According to rVV10, PbBr2 (P63mc) has a volume of the unit cell (Z = 2) of 213.0 Å³ and a volume per atom of 35.51 Å³.

At the r2SCAN level, Sc2PdBaO6 (Cmcm) shows a volume of the conventional unit cell of 628.0 Å³, a number of formula units Z of 4 and a volume per atom of 15.70 Å³.

At the rev-vdW-DF2 level, β-SiBr4 shows a volume of the conventional unit cell (20 atoms) of 654.3 Å³ and a volume per atom of 32.71 Å³.

At the PBE level, AlScY2O6 (P4/mmm) shows a cell volume V of 115.9 Å³, a number of atoms in the cell of 10 and a volume per atom of 11.59 Å³.

According to PET-MAD-S 1.6 (machine-learned potential), TlGaCl3F3 (P1) has a unit cell volume of 150.0 Å³ and a number of formula units Z of 1.

At the r²SCAN+rVV10 level, ZnCd6Sb2Te4 (C2) shows a cell volume of 1680 Å³ and a number of formula units Z of 4.

According to EAM (force field), CoNi3Cu4 (R3m) has a cell volume (hexagonal axes, 24 atoms) of 272.8 Å³ and a volume per atom of 11.37 Å³.

At the PBEsol level, ordered HTa0.5Nb0.5O3 (R3) shows a unit cell volume (hexagonal axes, 30 atoms) of 267.4 Å³.